Simulation summary

At the PET-OMAD-S (machine-learned potential) level, Al3As2Sb (#119) shows a unit cell volume of 298.3 Å³ and a number of formula units Z of 2.
According to MACE-MPA-0+D3(BJ) (machine-learned potential), BiSbSeTe2 (#8) has a unit cell volume (Z = 2) of 310.0 Å³.
At the DFT-r2SCAN level, SnMgSm (#129) shows a unit cell volume of 158.7 Å³, a number of atoms in the cell of 6 and a volume per atom of 26.45 Å³.
According to DFT-r2SCAN, Mn4GeS8 (#22) has a conventional cell volume of 1050 Å³ and a number of formula units Z of 4.
At the DFT-PBEsol level, GaCuPd2 (#139) shows a unit-cell volume (8 atoms) of 107.8 Å³ and a volume per atom of 13.48 Å³.
According to PET-OMat-S (machine-learned potential), PbIn2 (#227) has a volume of the conventional unit cell (Z = 8) of 709.1 Å³.
According to DFT-r2SCAN, AlAuS2 (#166) has a volume of the unit cell (hexagonal axes) of 232.7 Å³ and a number of formula units Z of 3.
At the DFT-r2SCAN level, Cu2CaSiSe4 (#121) shows a cell volume (Z = 2) of 369.4 Å³ and a volume per atom of 23.09 Å³.
At the r2SCAN+rVV10 level, CuNaRb2Cl6 (#225) shows a volume of the conventional unit cell of 1006 Å³ and a number of formula units Z of 4.
At the r2SCAN+rVV10 level, KNa2Y3Hg4 (P4/nmm) shows a unit-cell volume of 632.6 Å³ and a number of formula units Z of 2.
At the PBEsol+D3(BJ) level, Al2PAs (#115) shows a conventional cell volume (4 atoms) of 84.22 Å³.
At the DFT-r2SCAN level, Y4Sb3Bi (Pm-3m) shows a conventional cell volume of 242.8 Å³ and a number of formula units Z of 1.
At the DFT-PBEsol level, SnGaCu (#216) shows a unit cell volume of 224.5 Å³, a number of formula units Z of 4 and a volume per atom of 18.71 Å³.
At the MACE-MPA-0 (machine-learned potential) level, CdPt2Sr2 (#71) shows a volume of the unit cell of 254.5 Å³ and a number of atoms in the cell of 10.
At the DFT (LDA) level, AgBaF6 (#12) (remark: doubtful) shows a conventional cell volume (Z = 2) of 219.4 Å³.
According to DFT-PBEsol, SrPdAg4 (P-6m2) has a unit cell volume (Z = 1) of 120.9 Å³.